DFT results

## cubic La₄ZnSi in F-43m
DFT (r2SCAN) results
total spin moment: 1.28 μB per formula unit

## tetragonal BaSr₂BiIBr₂ in P4/mmm
hybrid DFT (HSE06) results
total magnetization: 0.00 μB per formula unit

## U3ScSb5 in P63/mcm
r2SCAN+rVV10 results
remark: the magnetic order is undecided
net moment per formula unit: 7.61 μB

## trigonal AlZr₆N₈ in P3m1
DFT (r2SCAN) results
net magnetic moment: 0.00 μB per formula unit

## orthorhombic TlTe₂ in Pnnm
r2SCAN+rVV10 results
net moment: 0.00 μB/formula unit

## trigonal Dy₂O₃ in P-3m1
DFT (r2SCAN) results
remark: other calculations of this phase find no net moment
total spin moment: 10.0 μB per formula unit

## hexagonal Sc₉Tl₂B₁₆ in P-6m2
DFT (r2SCAN) results
total magnetic moment per formula unit: 0.00 μB

## YAl in Cmcm
DFT (r2SCAN) results
total spin moment: 0.29 μB per formula unit

## orthorhombic Sr₂O(O₃) in Cmcm
DFT (r2SCAN) results
magnetic moment per formula unit: 0.00 μB

## rhombohedral Ge₂MnSe₄ in R-3m
r2SCAN+rVV10 results
remark: other calculations of this phase find no net moment
total magnetization per formula unit: 3.57 Bohr magnetons

## Rb2AgBSe4 in Cm
r2SCAN+rVV10 results
total magnetization per formula unit: 0.00 Bohr magnetons

## orthorhombic MnFeNb₄O₁₂ in P2₁2₁2
r2SCAN+U results
total magnetization: 0.00 μB per formula unit

## NaCu3Sn2O6 in C2/m
HSEsol results
magnetic moment per formula unit: 0.00 μB

## cubic Cr₄SnS₈ in F-43m
HSEsol results
remark: other calculations of this phase find no net moment
total magnetic moment: 12.00 μB/formula unit

## C15 ZrV2 in Fd-3m
DFT (r2SCAN) results
remark: the magnetic order is undecided
total spin moment: 0.00 μB/formula unit

## orthorhombic HfNiPH in Pnma
DFT (PBE) results
magnetic moment: 0.00 μB/formula unit

## Sc3PbS in Cmcm
DFT (r2SCAN) results
total spin moment: 0.00 μB per formula unit

## ScTi3S6 in P-1
DFT (r2SCAN) results
magnetic moment: 0.00 μB per formula unit

## tetragonal HgFe₂Se₄ in I-4
r2SCAN+rVV10 results
total spin moment per formula unit: 0.00 μB

## trigonal CdSbAs in P3m1
r2SCAN+rVV10 results
total magnetic moment: 0.00 μB per formula unit

## orthorhombic NaPb₂LaSe₄ in Imma
DFT (r2SCAN) results
magnetic moment: 0.00 μB per formula unit

## CuAuI2 in Cmme
r2SCAN+D3 results
net moment per formula unit: 0.00 μB

## Al2WO6 in R3
r2SCAN+rVV10 results
net moment per formula unit: 0.00 μB

## trigonal W₂NiCu in P-3
DFT (r2SCAN) results
remark: the magnetic order is undecided
total magnetic moment: 0.00 μB/formula unit

## monoclinic BiMnO(PO₄) in P2₁/c
r2SCAN+U results
magnetic moment: 0.00 μB per formula unit

## orthorhombic VCr₂C in Cmcm
DFT (r2SCAN) results
net moment: 0.00 μB/formula unit

## orthorhombic MnCoNi₂ in Pmmm
LDA (VWN) results
magnetic moment: 0.00 μB/formula unit

## triclinic CaSc₂SiSe₆ in P-1
r2SCAN+rVV10 results
net magnetic moment: 0.00 μB per formula unit

## tetragonal Mn₃FeAl₄ in P4/mmm
vdW-DF-C09 results
magnetic moment per formula unit: 6.02 μB

## rhombohedral ZnMn₂TiO₆ in R3
revPBE0 results
remark: another spin order may be lower
total spin moment: 2.0 μB/formula unit

## orthorhombic ScB₂C₂ in Pmc2₁
DFT (r2SCAN) results
net magnetic moment: 0.00 μB per formula unit

## Cu3SF2 in Imm2
DFT (r2SCAN) results
magnetic moment per formula unit: 0.00 μB